Calculated properties

r2SCAN gives the barium cobalt oxide Ba₃Co₁₀O₁₇ in R3̄m, #166 (remark: the magnetic order is undecided) a magnetic moment of 3.79 μB per formula unit.
LDA predicts that FeK₂Ge₃Se₈ in P2₁, #4 (remark: in its own antiferromagnetic order) has a magnetic moment of 0.00 μB/formula unit.
r²SCAN+rVV10 gives the lanthanum ruthenium fluoride LaRuF₇ in Pna2₁, #33 (remark: the magnetic order is undecided) a net moment m per formula unit of 2.00 μB.
r2SCAN predicts that the zirconium iron hydride ZrFeH₆ in F4̄3m, #216 has a magnetic moment per formula unit of 0.00 μB.